DFT results

formula; symmetry; case; method; remark; result
CdCON2H4Cl2; P-1; Si_N defect; HSE06 hybrid DFT; -; "E(+1/−1) - E_VBM 3.28 eV; E_CBM - E(+1/−1) 1.98 eV"
O3 Pb1 Zr1; Pbam; V_O defect, reduced coordinates (0, 0, 0.3), position 4e; HSE06 hybrid DFT; further charges may be stable; "E(+2/0) - E_VBM 2.84 eV; E_CBM - E(+2/0) 1.05 eV; E(0/−2) - E_VBM 3.59 eV; E_CBM - E(0/−2) 0.29 eV"
As1 F1 Sr1 Zn1; P4/nmm; Pm_Sr defect; HSE06 hybrid DFT; "further charges may be stable; 4f levels left out"; "E(+1/0) - E_VBM 1.49 eV; E_CBM - E(+1/0) 0.01 eV"
Ca3Al2As4; C2/c; Al on As's site, site 8f at 0.11 0.33 0.48; DD-RSH-CAM; -; "E(+2/+1) - E_VBM 0.21 eV; E_CBM - E(+2/+1) 1.66 eV; E(+1/0) - E_VBM 0.56 eV; E_CBM - E(+1/0) 1.31 eV; E(0/−1) - E_VBM 0.65 eV; E_CBM - E(0/−1) 1.21 eV"
wadsleyite (Mg2SiO4); Imma; V_O defect, reduced coordinates (0, 0.25, 0.78), position 4e; DD-RSH-CAM; further charges may be stable; "E(+2/+1) - E_VBM 4.21 eV; E_CBM - E(+2/+1) 4.63 eV; E(+1/0) - E_VBM 5.65 eV; E_CBM - E(+1/0) 3.20 eV"
KNa2P3O9; P-1; Cl on O's site, site 2i at 0.39 0.11 0.23; DD-RSH-CAM; -; "E(+1/−1) - E_VBM 6.78 eV; E_CBM - E(+1/−1) 3.59 eV"
β-GeSe2; P21/c; interstitial H; HSE06 hybrid DFT; further charges may be stable; "E(+1/−1) - E_VBM 1.69 eV; E_CBM - E(+1/−1) 0.83 eV"
Be1 O4 Zn3; Pmn21; N_O defect, Wyckoff 4b, (x, y, z) = (0.22, 0.68, 0.6); r²SCAN with HSE06 band edges; -; "E(+2/+1) - E_VBM 0.09 eV; E_CBM - E(+2/+1) 3.39 eV; E(+1/0) - E_VBM 0.86 eV; E_CBM - E(+1/0) 2.62 eV; E(0/−1) - E_VBM 1.84 eV; E_CBM - E(0/−1) 1.65 eV"
Ag1 Au1 Se3 Te1; P21/m; N_Se defect, reduced coordinates (0.4, 0.25, 0.35), position 2e; r²SCAN+rVV10 with HSE06 band edges; -; "E(0/−1) - E_VBM 0.18 eV; E_CBM - E(0/−1) 0.05 eV"
Ca1 O6 Sr2 W1; P21/c; F_O defect, reduced coordinates (0.27, 0.73, 0.45), position 4e; r²SCAN with HSE06 band edges; further charges may be stable; "E(+1/0) - E_VBM 3.74 eV; E_CBM - E(+1/0) 0.89 eV"
Cu2 Hg1 S3 Se1 Sn1; Cm; Co_Sn defect; r²SCAN with HSE06 band edges; -; "E(+1/−1) - E_VBM 0.37 eV; E_CBM - E(+1/−1) 0.25 eV"
Ba1 N2 Si1; Cmce; S_N defect, on the 8f position with (x, y, z) = (0, 0.1, 0.42); r²SCAN with HSE06 band edges; further charges may be stable; "E(+1/−1) - E_VBM 3.35 eV; E_CBM - E(+1/−1) 0.78 eV"
alpha-P3N5; C2/c; C_N defect, on the 8f position with (x, y, z) = (0.14, 0.36, 0.9); HSE06 hybrid DFT; -; "E(0/−1) - E_VBM 1.49 eV; E_CBM - E(0/−1) 3.57 eV"
antiperovskite K3OI; -; I_i defect; DD-RSH-CAM; -; "E(0/−1) - E_VBM 2.27 eV; E_CBM - E(0/−1) 1.97 eV"
benitoite-type KMgP3O9; -; Li_Mg defect; HSE06 hybrid DFT; further charges may be stable; "E(0/−1) - E_VBM 0.66 eV; E_CBM - E(0/−1) 6.35 eV"
Cd1 Te2 Zn1; Cm; Cd_i defect; r²SCAN+rVV10 with HSE06 band edges; -; "E(+2/+1) - E_VBM 1.06 eV; E_CBM - E(+2/+1) 0.77 eV; E(+1/0) - E_VBM 1.29 eV; E_CBM - E(+1/0) 0.54 eV"
Ag1 Bi1 F4; P4/mmm; Zr_Bi defect; HSE06 hybrid DFT; -; "E(+1/0) - E_VBM 3.81 eV; E_CBM - E(+1/0) 0.00 eV"
Ga1 N1; -; Mn_Ga-O_N associate; HSE06 hybrid DFT; -; "E(+2/+1) - E_VBM 0.27 eV; E_CBM - E(+2/+1) 2.93 eV; E(+1/0) - E_VBM 1.06 eV; E_CBM - E(+1/0) 2.14 eV"
hexagonal La2O3; P-3m1; interstitial H; PBE0; -; E(+1/−1) - E_VBM 3.72 eV
HfZrO4; Pc; La on Hf's site next to Ti on Hf's site, an ordered alloy; PBE0; the host may rearrange around La_Hf–Ti_Hf(+1); E(+1/0) - E_VBM 0.98 eV
Ba2 Ca1 Te3; P-3m1; V_Te defect, 2d site at (1/3, 2/3, 0.86); r²SCAN+rVV10 with HSE06 band edges; further charges may be stable; "E(+2/+1) - E_VBM 1.09 eV; E_CBM - E(+2/+1) 1.09 eV; E(+1/0) - E_VBM 2.10 eV; E_CBM - E(+1/0) 0.08 eV"
Cd1 Li2 S4 Si1; Pmn21; H_i defect; HSE06 hybrid DFT; -; "E(+1/−1) - E_VBM 2.62 eV; E_CBM - E(+1/−1) 1.25 eV"
As1 In1 S3; Cmc21; N_S defect, Wyckoff position 4a (0, 0.08, 0.34); HSE06 hybrid DFT; further charges may be stable; "E(+1/−1) - E_VBM 0.08 eV; E_CBM - E(+1/−1) 1.42 eV"
amorphous Zr2Al2O7; -; Ag on Al's site, mean over sites; r2SCAN meta-GGA; "the same calculation in HSE06 failed its lab check; a learned potential made the glass"; "E(+1/0) - E_VBM 0.35 eV; E(0/−1) - E_VBM 1.36 eV; E(−1/−2) - E_VBM 1.72 eV; E(0/−2) - E_VBM 1.54 eV"
C20H10BF2N3S4; P-1; V_S defect; HSE06 hybrid DFT; -; "E(+1/0) - E_VBM 0.27 eV; E_CBM - E(+1/0) 2.13 eV"
Sc4SeS5; C2/m; N on S's site, site 4i at 0.34 0 0.67; r²SCAN with HSE06 band edges; -; "E(+1/−1) - E_VBM 0.56 eV; E_CBM - E(+1/−1) 0.43 eV"
Pr2O2Te; I4/mmm; F on O's site; r²SCAN with HSE06 band edges; 4f levels left out; "E(+1/0) - E_VBM 2.29 eV; E_CBM - E(+1/0) 0.07 eV"
Mg1 Mo1 O6 Te1; P21212; V_Mo defect; HSE06 hybrid DFT; -; "E(+2/+1) - E_VBM 1.10 eV; E_CBM - E(+2/+1) 3.09 eV; E(+1/0) - E_VBM 1.12 eV; E_CBM - E(+1/0) 3.07 eV; E(0/−2) - E_VBM 1.79 eV; E_CBM - E(0/−2) 2.40 eV"
chalcopyrite CuGaSe2; -; Se_i defect; HSE06 hybrid DFT; -; "E(+1/0) - E_VBM 0.09 eV; E_CBM - E(+1/0) 1.33 eV"
As2 Pt1 Si3; P1; Te_As defect, Wyckoff position 1a (0.44, 0.69, 0.31); DD-RSH-CAM; further charges may be stable; "E(+1/0) - E_VBM 0.54 eV; E_CBM - E(+1/0) 0.00 eV"
HgCdTe2; P3m1; La on Hg's site; HSE06 hybrid DFT; -; "E(+1/0) - E_VBM 0.61 eV; E_CBM - E(+1/0) 0.00 eV"
Cd4Te3Se; Pmm2; F on Se's site; DD-RSH-CAM; -; "E(+1/−1) - E_VBM 1.46 eV; E_CBM - E(+1/−1) 0.32 eV"